Computed values

| crystal | symmetry | system | theory | E_surf [J m⁻²] |
|---|---|---|---|---|
| CaPtIn2 | Cmcm | (010) surface, ending in Ca over 2 In | r²SCAN | 0.82 |